SmAlSF4 (Amm2) by r2SCAN+rVV10 (remark: 4f moments left out; the magnetic order is undecided) => net magnetization 0.00 μB/atom
LaZnSn (P63/mmc) by DFT (r2SCAN) => number of 5d electrons per lanthanum atom in filled states 2.3, DOS-weighted average of E − EF over occupied La 5d states -1.73 eV, number of 4f electrons per lanthanum atom in filled states 0.1, DOS-weighted average of E − EF over occupied La 4f states -1.56 eV, number of 3d electrons per zinc atom in filled states 9.9, DOS-weighted average of E − EF over occupied Zn 3d states -7.53 eV
half-Heusler DyPdBi by DFT (r2SCAN) => vibrational Helmholtz energy A_vib at 50 K 19 meV atom⁻¹, vibrational Helmholtz energy A_vib at 100 K 12 meV atom⁻¹, vibrational Helmholtz energy A_vib at 200 K -16 meV atom⁻¹, vibrational Helmholtz energy A_vib at 298 K -55 meV atom⁻¹, vibrational Helmholtz energy A_vib at 600 K -221 meV atom⁻¹, vibrational Helmholtz energy A_vib at 1000 K -501 meV atom⁻¹
Pr3Sn (Pm-3m) by DFT (r2SCAN) => Pr 5d projected DOS at the Fermi level (states/eV per Pr atom) 1.40, Sn 5s projected DOS at the Fermi level (states/eV per Sn atom) 0.023, Sn 5p projected DOS at the Fermi level (states/eV per Sn atom) 0.35
hafnon (HfSiO4), fluorine–hydrogen complex (F_O–H_i) by hybrid DFT (HSE06) => pair binding energy (F_O^{+1} + H_i^{+1} ⇌ (F_O-H_i)^{+2}, positive = bound) -0.27 eV, pair binding energy (F_O^{+1} + H_i^{-1} ⇌ (F_O-H_i)^{0}, positive = bound) 1.35 eV
CaMgAg4Al2 (R-3m) by DFT (r2SCAN) => ħω_p (intraband, unscreened) 6.58 eV, lowest principal unscreened plasma frequency 5.75 eV, lowest plasmon excitation energy 8.66 eV, quasi-static Q_LSPR (−ε1/ε2) at 633 nm 1.3, solar absorptance αs (opaque) 26 %, luminous transmittance of a 10 nm thick film 37 %
cubic aluminum(111)/rhombohedral thallium bismuth sulfide (0001) interface by r2SCAN+rVV10 with HSE06 band edges (remark: this method failed a lab check: a barrier's change between two metals on one substrate) => EF − Ev at the interface 0.489 eV
TlCuHfS3 (Pnma) by hybrid DFT (HSE06) => calculated electronic band gap 1.68 eV
Mg2SiGeSb4 (I-4) by r2SCAN+rVV10 => me* 0.37 m0
Sr2Ni3PtGe4 (P-4m2) by DFT (r2SCAN) => intraband plasma frequency 4.60 eV, root mean square (RMS) electron velocity on the Fermi surface 5.30 ×10⁵ m/s, ρ·λ 12.7 ×10⁻¹⁶ Ω m², smallest intraband plasma frequency 3.15 eV, largest principal plasma frequency 5.17 eV, resistivity scaling figure of merit ρλ for the best axis 9.65 ×10⁻¹⁶ Ω m²
B13C2 (R-3m), B and C on each other's sites, charge: 0 by DFT (r2SCAN) => formation energy of a close antisite pair 0.45 eV
PtGaO2 (R-3m) by DFT (r2SCAN) => shear modulus 95.2 GPa, Young's modulus 250 GPa, Poisson coefficient 0.31, ρ 11 g/cc, bulk modulus 212 GPa, universal anisotropy factor AU 1.4
LiNiZnGa (F-43m) by DFT (r2SCAN) => real part of the relative permittivity at 633 nm -4.2, imaginary relative permittivity (2nk) at 633 nm 10
CaGd2S2F4 (I4/mmm) by DFT (r2SCAN) => mean Gd spin magnetic moment including the spin polarization it induces 7 μ_B
BaSrNi2Sn2 (Cm), (001) in-plane biaxial strain of -0.75% by DFT (r2SCAN) => mean atomic volume 26.3 Å³/atom
HfNi2Si2 (I4/mmm), uniaxial strain ε = +0.75% along [100] by hybrid DFT (HSE06) => calculated electronic band gap 0.00 eV